1. AlSiCN (P3m1), +2.4% biaxial strain in the (0001) plane: r2SCAN meta-GGA strain perpendicular to the (0001) plane -0.857 %